First-principles data

Calculations on TiNb2Zn6 (space group P6/mmm) with r2SCAN yield a reflectance (450 nm) of 46 %, a reflectance (550 nm) of 53 %, a reflectance (633 nm) of 54 % and a reflectance (650 nm) of 54 %.
Calculations on Ag2CuFeO4 (space group #10) with r2SCAN+U yield a mean on site force constant (Ag) of 144 N/m, a mean on site force constant (Cu) of 269 N/m, a mean on site force constant (Fe) of 225 N/m and a mean on site force constant (O) of 191 N/m.
With r2SCAN, we obtain for PdPtB (space group P2/m) a states at the Fermi level per eV per atom of its element (Pd 4d) of 0.16, a states at the Fermi level per eV per atom of its element (Pt 5d) of 0.19 and a states at the Fermi level per eV per atom of its element (B 2p) of 0.19.
Calculations on AuLaMgP2 (space group #156) with r2SCAN yield a shear modulus of 41.4 GPa, a Young's modulus of 106 GPa, a Poisson ratio of 0.27, a density of 6.44 g/cm³, a hydrostatic bulk modulus of 77.7 GPa and a universal anisotropy index of 0.42.